Computed values

## cubic Sc3PbN (space group Pm-3m)
r2SCAN+rVV10 results
volume of the conventional unit cell (5 atoms): 88.55 Å³

## tetragonal HfNb2CN2 (space group I4mm)
PBE results
unit-cell volume (12 atoms): 136.1 Å³